Computed values

compound	symmetry	system	functional	remark	result
K3SmDy2S6	C2/m	-	r2SCAN+rVV10	-	hole mass (along b) 0.65 m_e; hole mass (along a) 0.65 m_e; hole mass (normal to the ab plane) 3.6 m_e
tetragonal Sc2BiO	P4/nmm	neutral interstitial oxygen (O_i), 32-atom cell, from the pure elements	GGA-PBEsol	-	defect formation energy -3.54 eV
GeAsTe glass (atomic ratio Ge:As:Te = 23:42:35)	-	-	r²SCAN	a learned potential made the glass	static dielectric constant 19.215
LaAgOSe	P4/nmm	-	LDA	-	hole mass (harmonic mean over directions) 0.436 m_e
tetragonal YMg2Pd2	I4/mmm	-	r²SCAN	-	electrons per atom (filled shells, Y 4d) 1.9; band centre from the Fermi level (filled shells, Y 4d) -2.29 eV; electrons per atom (filled shells, Pd 4d) 9.5; band centre from the Fermi level (filled shells, Pd 4d) -3.30 eV
pseudobrookite-type cobalt dititanate	-	-	a learned potential, quasi-harmonic to first order, on a structure that the potential relaxed and DFT didn't	-	thermal expansion along c at 300 K by a learned potential 7.4 10⁻⁶/K
triclinic C14H12N4O5	P-1	-	r2SCAN+rVV10	-	electron mass (at 13° from b) 20 m_e; electron mass (at 19° from the normal to the bc plane) 37 m_e
K5AmO5	C2/m	-	r²SCAN	-	energy above hull 13 meV/atom; cohesive energy 3.73 eV/atom; density 4.14 g/cm³; formation energy with spin-orbit coupling -1.900 eV/atom
NpHCl2	P63/mmc	-	r2SCAN+rVV10	-	energy of formation -1.89 eV/atom
hexagonal U2OsGa3	P63/mmc	-	the RPA on the volume (on r2SCAN's orbitals)	-	volume by the RPA 17.60 Å³ per atom
monoclinic Gd2AlGe6	C2/m	-	r²SCAN	-	bulk modulus 80 GPa
trigonal Ba6RhPdIn	P312	-	r²SCAN	-	states at the Fermi level 0.46 per eV per atom
LuN(100) on an AgGaS2(110) substrate	-	-	r2SCAN+rVV10	-	work of separation 0.722 J/m²; shortest distance across 1.94 Å; interface dipole -1.29 eV
PdAg4Zn4	I4/mmm	-	GGA-PBEsol	-	bulk modulus 122 GPa
orthorhombic BaS2 (barium disulfide)	Cmce	-	rev-vdW-DF2	-	energy of formation -1.49 eV/atom
bulk Janus 3R-molybdenum sulfide selenide	-	-	r2SCAN and r2SCAN+rVV10	signs depend on the cell's orientation	ions' part of the Pockels coefficient (r33) -0.39 pm/V; ions' part of the Pockels coefficient (r22) 0.12 pm/V; ions' part of the Pockels coefficient (r13) -0.06 pm/V; ions' part of the Pockels coefficient (r51) -0.05 pm/V
cubic ErBe13	Fm-3c	-	r²SCAN	-	plasma frequency 4.25 eV; rms Fermi velocity 6.10 ×10⁵ m/s; resistivity times mean free path 17.6 ×10⁻¹⁶ Ω m²
cubic GaTaO4 (gallium tantalate)	F-43m	-	r2SCAN+D3(BJ)-ATM	-	static permittivity 3.8
Hf17Ti16.3O66.7 glass	-	-	r2SCAN+rVV10	a learned potential made the glass; this method failed its lab check; its conductivities tend to be low	Allen-Feldman thermal conductivity (600 K) 1.10 W/(m K)
monoclinic VP2O7	P21	-	r2SCAN+U	-	mean on site force constant (V) 410 N/m; mean on site force constant (P) 971 N/m; mean on site force constant (O) 369 N/m
tetragonal ordered Mg0.75Zn0.25O	P4/mmm	nitrogen-on-oxygen substitution (N_O), site 1d at 0.5 0.5 0.5	r2SCAN with HSE06 band edges	-	transition level above valence band (+1/0) 0.97 eV; transition level below conduction band (+1/0) 3.56 eV; transition level above valence band (0/-1) 1.59 eV; transition level below conduction band (0/-1) 2.93 eV
cubic Ti7MoN8	Fm-3m	-	r²SCAN	has imaginary modes; without LO-TO splitting	top optical phonon 622 cm-1
tetragonal Hf5Ir4Pd	P4/mmm	-	r²SCAN	-	density 16.93 g/cm³; mean distance to the nearest neighbour 2.828 Å; lattice constant a 3.097 Å; lattice constant c 18.08 Å; mean distance from the Hf site to its 12 nearest neighbours 2.925 Å
tetragonal CaZnSbF	P4/nmm	-	r²SCAN	-	volume 19.9 Å³/atom